Simulation summary

When Ni2PdPtGe2 (P4mm) is calculated with r²SCAN, the Pd quadrupolar coupling constant CQ (absolute value) is 58.6 MHz and the max. NQR freq. (Pd) is 17.6 MHz.
We ran r²SCAN+U on Cs2V2O5 (No. 12) and found that its V quadrupolar coupling constant CQ (absolute value) is 10.9 MHz and its max. NQR freq. (V) is 2.24 MHz.
When Ba2Rh3PdBi4 (P-4m2) is calculated with r²SCAN+rVV10, the Pd quadrupolar coupling constant CQ (absolute value) is 66.2 MHz and the max. NQR freq. (Pd) is 19.9 MHz.
We ran r²SCAN+rVV10 on La2LuSe3 (No. 164) and found that its Lu quadrupolar coupling constant CQ (absolute value) is 104 MHz and its max. NQR freq. (Lu) is 22.3 MHz.
When MgVO3 (No. 62) is calculated with r²SCAN+U, the V quadrupolar coupling constant CQ (absolute value) is 4.06 MHz and the max. NQR freq. (V) is 0.797 MHz.
We ran r²SCAN on LaZn2GaGe (No. 129) and found that its Ga quadrupolar coupling constant CQ (absolute value) is 33.9 MHz, its max. NQR freq. (Ga) is 16.9 MHz, its Vzz(Ge) is 2.80 ×10²¹ V/m², its germanium electric field gradient (EFG) asymmetry parameter is 0.00, its Ge quadrupolar coupling constant CQ (absolute value) is 13.3 MHz and its max. NQR freq. (Ge) is 2.21 MHz.
We ran r²SCAN on InNb2F11 (No. 72) and found that its Nb quadrupolar coupling constant CQ (absolute value) is 135 MHz and its max. NQR freq. (Nb) is 21.6 MHz.
When Ti3V3N (No. 227) is calculated with r²SCAN, the N quadrupolar coupling constant CQ (absolute value) is 0.093 MHz and the max. NQR freq. (N) is 0.070 MHz.
When GaSbO3 (No. 9) is calculated with r²SCAN, the Sb quadrupolar coupling constant CQ (absolute value) is 458 MHz and the max. NQR freq. (Sb) is 137 MHz.
We ran r²SCAN on Cu2AuAl (No. 139) and found that its Al quadrupolar coupling constant CQ (absolute value) is 2.05 MHz and its max. NQR freq. (Al) is 0.616 MHz.
We ran r²SCAN+U on Fr2LiMnO4 (Cmc21) and found that its Mn quadrupolar coupling constant CQ (absolute value) is 5.15 MHz and its max. NQR freq. (Mn) is 1.53 MHz.
We ran r²SCAN on CaCoNi (No. 74) and found that its Ni quadrupolar coupling constant CQ (absolute value) is 12.8 MHz, its max. NQR freq. (Ni) is 6.64 MHz, its Vzz(Co) is -4.90 ×10²¹ V/m², its cobalt electric field gradient (EFG) asymmetry parameter is 0.46, its Co quadrupolar coupling constant CQ (absolute value) is 49.7 MHz and its max. NQR freq. (Co) is 10.4 MHz.
We ran r²SCAN+U on RbNiScF6 (Imma) and found that its Ni quadrupolar coupling constant CQ (absolute value) is 15.0 MHz, its max. NQR freq. (Ni) is 7.51 MHz, its Vzz(Sc) is 2.50 ×10²¹ V/m², its scandium electric field gradient (EFG) asymmetry parameter is 0.81, its Sc quadrupolar coupling constant CQ (absolute value) is 13.3 MHz and its max. NQR freq. (Sc) is 2.65 MHz.
We ran r²SCAN on defect stannite ZnGa2Se4 (No. 121) and found that its Ga quadrupolar coupling constant CQ (absolute value) is 0.608 MHz, its max. NQR freq. (Ga) is 0.304 MHz, its Vzz(Se) is -21.8 ×10²¹ V/m² and its selenium electric field gradient (EFG) asymmetry parameter is 0.49.
When SbAsO4 (P21/c) is calculated with r²SCAN, the As quadrupolar coupling constant CQ (absolute value) is 79.4 MHz and the max. NQR freq. (As) is 40.2 MHz.
When NH4CrF4 (P42/mbc) is calculated with r²SCAN+U+rVV10, the H quadrupolar coupling constant CQ (absolute value) is 0.198 MHz, the max. NQR freq. (H) is 0.149 MHz, the Vzz(Cr) is -4.18 ×10²¹ V/m², the chromium electric field gradient (EFG) asymmetry parameter is 0.03, the Cr quadrupolar coupling constant CQ (absolute value) is 15.2 MHz and the max. NQR freq. (Cr) is 7.58 MHz.